First-principles data

NaMnPuBr6 (P-31c) / r2SCAN+U+rVV10 / absolute value of the spin moment μ_S at the Mn site (SOC included): 4.55 μB / absolute value of the spin moment μ_S at the Pu site (SOC included): 4.63 μB